compound, functional, valence-band edge of CaMg₂As₂ above that of GeO₂ [eV], conduction-band edge of CaMg₂As₂ above that of GeO₂ [eV]
trigonal CaMg₂As₂(0001)/tetragonal GeO₂(100), r2SCAN+rVV10 with HSE06 band edges, 3.48, 1.58